Computed values

CrNiSe2 in P-3m1 (at 2.5 GPa) was studied in HSE03, where its calculated band gap equals 0.00 eV.

Within BEEF-vdW, hexagonal K2NaSb in P63/mmc is found to have a theoretical density of 2.34 g/cm³.

Within PET-MAD-S 1.6 (machine-learned potential), B2 RuGa (+1% biaxial strain in the (110) plane) is found to have a frequency of the lowest Γ-point optical mode (negative values denote imaginary frequencies) of 193.8 1/cm.

Within r2SCAN+U+rVV10, LiMnRuCl6 in P312 is found to have a max. atomic moment of 4.45 μ_B, a μ_0M_s of 0.00 T and an energy of the lowest non-ferromagnetic order relative to the ferromagnetic state of -2 meV per magnetic atom.

Within DFT-r2SCAN, hexagonal Ti3Mo3Si2B in P-62m is found to have a theoretical density of 6.51 g/cm³, an energy of cohesion of 5.76 eV per atom and a total DOS at the Fermi energy of 0.61 per eV per atom.

Within DFT-r2SCAN, cubic Cs3IO4 in I-43m is found to have a theoretical density of 4.61 g/cm³, an energy relative to competing phases of 316 meV atom⁻¹ and an energy of cohesion of 2.81 eV per atom.

Within PBE+D3(BJ), CsSnClI2 in Pmmm (-1.5% uniaxial strain along [010], other dimensions held) is found to have a calculated minimum direct band gap of 1.732 eV.

Within AM05, rhombohedral Mg3Cd4S2Se5 in R3m is found to have a V/N of 26.9 Å^3/atom.